{"compound": "Ta16GaC8As7", "space_group": "P-6m2", "method": "DFT (r2SCAN)", "density [g/cm³]": 13.12, "energy relative to competing phases [meV/atom]": 24, "cohesive energy [eV per atom]": 7.24, "density of states at the Fermi level [per eV per atom]": 0.29}
{"compound": "CsZn4(BO3)(PO4)2", "space_group": "P2_1/m, monoclinic", "method": "DFT (r2SCAN)", "remark": "without LO-TO splitting", "highest phonon wavenumber at q = 0 (without LO–TO splitting) [cm⁻¹]": 1322}
{"compound": "LiBaGaAs2", "space_group": "C2/m, monoclinic", "method": "DFT (r2SCAN)", "average Bader charge of Li [e]": 0.86, "average Bader charge of Ba [e]": 1.36, "average Bader charge of Ga [e]": 0.60, "average Bader charge of As [e]": -1.41}
{"compound": "Hf4In2CP", "space_group": "P-3m1, trigonal", "method": "DFT (r2SCAN)", "unscreened Drude ħω_p [eV]": 3.34, "unscreened plasma energy (minimum over polarisation directions) [eV]": 2.39, "lowest volume plasmon energy Ep [eV]": 15.94, "solar-weighted absorptance of an optically thick sample [%]": 47, "daylight transmittance of a 10 nm film [%]": 25, "hyperbolic spectral bandwidth Δ(ħω) [eV]": 0.00}
{"compound": "Ag2Te3Mo3O16", "space_group": "C2, monoclinic", "system": "neutral O vacancy defect (site 6 of 8), calculated in a cell of 24 atoms", "method": "DD-r2SCANH", "remark": "doubtful", "computed widest gap in the density of states around EF [eV]": 2.775, "experimental value": "undoped Ag2Te3Mo3O16 (C2): band gap = 2.85 eV"}
{"compound": "InB5Sb6", "space_group": "P3m1", "method": "DFT (LDA)", "remark": "doubtful: it includes the strain energy of another functional's geometry", "E_f [eV per atom]": 0.42}
{"compound": "V4InC2As", "space_group": "P-6m2, hexagonal", "method": "DFT (r2SCAN)", "computed band gap [eV]": 0.00}
{"compound": "Cr3Ni", "space_group": "Cmmm", "method": "DFT (r2SCAN)", "reflection dip wavelength λ_dip [nm]": 560, "R_min at the reflectivity dip [%]": 54}
{"compound": "RbKPtF6", "space_group": "P312, trigonal", "method": "hybrid DFT (HSE06)", "computed band gap [eV]": 5.15}
{"compound": "EuGdAuTe3", "space_group": "P2_1/m, monoclinic", "method": "r2SCAN+rVV10", "cell volume per atom [Å3/atom]": 30.3}
{"compound": "Ag2MgBr4", "space_group": "I-42m, tetragonal", "method": "r2SCAN+rVV10", "effective mass of conduction electrons within the a–b plane [mₑ]": 0.31, "electron effective mass me* along the c direction [mₑ]": 0.32}
{"compound": "Pb2YSbO6", "space_group": "Fm-3m, cubic", "method": "DFT (r2SCAN)", "electron DOS effective mass [mₑ]": 0.71, "effective density of states in the conduction band at 300 K [cm⁻³]": 1.5e+19, "spacing of the two lowest CBs [eV]": 1.76, "hole effective mass [mₑ]": 1.9, "valence-band density-of-states effective mass [mₑ]": 8.7, "effective valence band density of states (300 K) [cm⁻³]": 6.4e+20}
{"compound": "TiGeO4", "space_group": "I-4m2, tetragonal", "method": "DFT (r2SCAN)", "remark": "signs depend on the cell's orientation", "ionic contribution to the electro-optic coefficient r51 [pm/V]": 6.06, "ionic contribution to the electro-optic coefficient r13 [pm/V]": 2.70}
{"compound": "SrNiGa4", "space_group": "Cmcm", "method": "DFT (r2SCAN)", "computed band gap [eV]": 0.00}
{"compound": "Sr2MgAsP", "space_group": "Cmc21", "method": "r2SCAN+rVV10 and r2SCAN", "piezoelectric stress coefficient e33 maximized over crystal orientation [C/m2]": 0.36, "longitudinal piezoelectric d constant maximised over direction [pC/N]": 7.4, "maximum shear piezoelectric response d_shear [pC/N]": 15.0, "magnitude of the piezoelectric charge constant under hydrostatic pressure [pC/N]": 0.7, "maximum longitudinal g coefficient [mV m/N]": 59.3, "maximum piezoelectric coupling k² for the thickness mode [%]": 1.3}
{"compound": "CsVI3", "space_group": "P6_3/mmc, hexagonal", "method": "r2SCAN+U+rVV10", "Cs 5p electron count per atom (filled states)": 6.0, "DOS-weighted average of E − E_VBM over occupied Cs 5p states [eV]": -8.11, "V 3d electron count per atom (filled states)": 3.7, "DOS-weighted average of E − E_VBM over occupied V 3d states [eV]": -0.81, "I 5p electron count per atom (filled states)": 5.5, "DOS-weighted average of E − E_VBM over occupied I 5p states [eV]": -2.13}